DFT results

Hf4 Mn1 in Ibam, #72 ((001) biaxial strain, ε = -1%) was studied in PBEsol+DMFT, where its linear specific heat coefficient γ equals 18.085 mJ/(mol K²).
ZrTaTiWC4 in Cm was studied in PBEsol+DMFT, where its linear specific heat coefficient γ equals 6.824 mJ/(mol K²).
Co1 Ni3 in Imm2, #44 was studied in PBEsol+DMFT, where its linear specific heat coefficient γ equals 90.68 mJ/(mol K²).
Pt3 V1 in Pm-3m, #221 was studied in PBEsol+DMFT, where its linear specific heat coefficient γ equals 42.88 mJ/(mol K²).
Within PBEsol+DMFT, Ga1 Ni2 Y2 in Immm, #71 ((001) biaxial strain, ε = -1.5%) is found to have a linear specific heat coefficient γ of 8.630 mJ/(mol K²).
Cu3MoAs2 in P-4m2 was studied in PBEsol+DMFT, where its linear specific heat coefficient γ equals 4.674 mJ/(mol K²).
Se3 Sn2 Te3 Ti1 in P3m1, #156 was studied in PBEsol+DMFT, where its linear specific heat coefficient γ equals 5.526 mJ/(mol K²).
Within PBEsol+DMFT, Co2Al3 in P-3m1 (+1% biaxial strain in the (11-20) plane) is found to have a linear specific heat coefficient γ of 13.725 mJ/(mol K²).